First-principles data

Compound; Space group; Functional; Unit cell volume [Å³]; Number of formula units Z; Volume per atom [Å³]
RuIr; P3̄m1; r2SCAN+SOC; 111.1; 4; 13.89